Calculated properties

AuIn (P63/mmc) by OFR2 => density of states within about 0.2 eV of the Fermi level 0.422 states/eV per atom, mean Fermi velocity 10.30 10⁵ m/s
Mn-Fe-In-Ga compound MnFeInGa (Pmmm, orthorhombic), -3% biaxial strain parallel to (010) by DFT (LDA) => density of states within about 0.2 eV of the Fermi level 0.701 states/eV per atom, mean Fermi velocity 3.622 10⁵ m/s, spin polarisation near the Fermi level -21.11 %, largest spin moment on one atom 3.287 μB
Mg-La-Co-Pd compound Mg₃La₃CoPd₂ (P6̄2m, hexagonal) by DFT (r2SCAN) => density of states within about 0.2 eV of the Fermi level 0.757 states/eV per atom
palladium telluride (PdTe₅) (C2/m, monoclinic), +2% biaxial strain parallel to (001) by WC => density of states within about 0.2 eV of the Fermi level 0.170 states/eV per atom
HfZrAs2S2 (Imm2) by v2-sregTM => density of states within about 0.2 eV of the Fermi level 0.180 states/eV per atom
Na-In-Bi compound Na₂InBi (Cmcm, orthorhombic) by hybrid DFT (HSE06) (remark: doubtful) => density of states within about 0.2 eV of the Fermi level 0.407 states/eV per atom
Ta₃Ge₅As (C2, monoclinic) by DFT (r2SCAN) => density of states within about 0.2 eV of the Fermi level 0.302 states/eV per atom
zirconium tungsten nitride (Zr₂W₂N₃) (C2/m, monoclinic), under uniaxial strain of -1.6% in the [100] direction by HISS => density of states within about 0.2 eV of the Fermi level 0.166 states/eV per atom, energy relative to the unstrained cell 3.497 meV/atom, uniaxial stress, positive in tension -5.910 GPa